DFT results

* tetragonal Hf3Se2 [I4/mmm, tetragonal]: optB86b-vdW volume of the conventional unit cell 209.3 Å³, number of atoms in the cell 10, volume per atom 20.93 Å³
* Y4Fe3C3 [Pm-3n]: r²SCAN volume of the conventional unit cell 377.4 Å³, number of formula units Z 2
* trigonal In2Ga2PSb3 [P3m1, trigonal]: r²SCAN volume of the conventional unit cell (8 atoms) 236.7 Å³
* BaSr4Ta4O15 [P3m1]: r²SCAN volume of the conventional unit cell (24 atoms) 327.8 Å³
* Mg6CdZnSe8 [C2/m]: PBE volume of the conventional unit cell 674.5 Å³, number of atoms in the cell 32
* orthorhombic MgGa2SnN4 [Amm2, orthorhombic]: PBEsol volume of the conventional unit cell (16 atoms) 202.3 Å³
* monoclinic Ti5NiSn2 [Pm, monoclinic]: r²SCAN volume of the conventional unit cell 137.6 Å³, number of formula units Z 1, volume per atom 17.20 Å³
* orthorhombic CCdTS [Pmm2, orthorhombic]: PET-MAD-S 1.6 (machine-learned potential) volume of the conventional unit cell 170.8 Å³, number of formula units Z 1
* MgSeO3·3H2O [P213]: r²SCAN volume of the conventional unit cell 563.9 Å³, number of formula units Z 4
* tetragonal ScZrIr2 [P4/mmm, tetragonal]: PBEsol volume of the conventional unit cell (4 atoms) 67.25 Å³
* monoclinic Nb2O2F3 [C2/c, monoclinic]: r2SCAN+rVV10 volume of the conventional unit cell (Z = 4) 356.7 Å³, volume per atom 12.74 Å³
* monoclinic La4AgO7 [C2/m, monoclinic]: HSE06 volume of the conventional unit cell (Z = 2) 377.3 Å³, volume per atom 15.72 Å³